First-principles data

| compound | symmetry | case | theory | remark | result |
|---|---|---|---|---|---|
| Zn<sub>3</sub>SeS<sub>2</sub> | Cc | cerium-on-zinc substitution, Wyckoff 4a (0.02, 0.24, 0.5), at the chemical potential limit that most favors the defect | r2SCAN with HSE06 band edges | further charges may be stable | formation energy with Fermi level at valence band top (charge +2) -0.03 eV; formation energy with Fermi level at valence band top (charge +1) 0.03 eV |
| Ag<sub>2</sub>MgSiSe<sub>3</sub>S | Cm | aluminum-on-silicon substitution, defect formation energy minimized over growth conditions | r2SCAN with HSE06 band edges | - | formation energy with Fermi level at valence band top (charge 0) 0.78 eV; formation energy with Fermi level at valence band top (charge -1) 0.94 eV |
| B<sub>4</sub>C | Cm | aluminum-on-carbon substitution, Wyckoff 2a (0.82, 0, 0.7), at the chemical potential limit that most favors the defect | r2SCAN with HSE06 band edges | - | formation energy with Fermi level at valence band top (charge +1) 0.43 eV; formation energy with Fermi level at valence band top (charge 0) 2.59 eV |
| Bi<sub>2</sub>O<sub>2</sub>(SeO<sub>4</sub>) | Ccce | oxygen vacancy defect, 16i, frac. coords. 0.16 0.18 0.41, atomic μ fixed by the host's decomposition phases | r2SCAN with HSE06 band edges | further charges may be stable | formation energy with Fermi level at valence band top (charge +2) -2.05 eV; formation energy with Fermi level at valence band top (charge 0) 0.23 eV |
| lead selenide PbSe | Cmcm | lead vacancy defect, defect formation energy minimized over growth conditions | r2SCAN+rVV10 with HSE06 band edges | further charges may be stable | formation energy with Fermi level at valence band top (charge +2) 0.45 eV; formation energy with Fermi level at valence band top (charge +1) 1.24 eV; formation energy with Fermi level at valence band top (charge 0) 1.08 eV; formation energy with Fermi level at valence band top (charge -2) 1.59 eV |
| barium titanium oxide BaTi<sub>4</sub>O<sub>9</sub> | Pmmn | manganese-on-titanium substitution, 4e site at (0.25, 0.63, 0.25), most favorable growth conditions for the defect | r2SCAN with HSE06 band edges | further charges may be stable | formation energy with Fermi level at valence band top (charge -1) 3.10 eV; formation energy with Fermi level at valence band top (charge -2) 6.54 eV |
| calcium gallium antimonide Ca<sub>5</sub>Ga<sub>2</sub>Sb<sub>6</sub> | Pbam | calcium vacancy defect, 4g site at (0.09, 0.25, 0), under growth conditions most favorable to the defect | r2SCAN+rVV10 with HSE06 band edges | further charges may be stable | formation energy with Fermi level at valence band top (charge -2) 1.41 eV |
| TlSbP<sub>2</sub>S<sub>6</sub> | P2<sub>1</sub> | selenium-on-sulfur substitution, Wyckoff 2a (0.17, 0.41, 0.52), at the chemical potential limit that most favors the defect | r2SCAN+rVV10 with HSE06 band edges | further charges may be stable | formation energy with Fermi level at valence band top (charge +1) -0.13 eV; formation energy with Fermi level at valence band top (charge 0) -0.01 eV |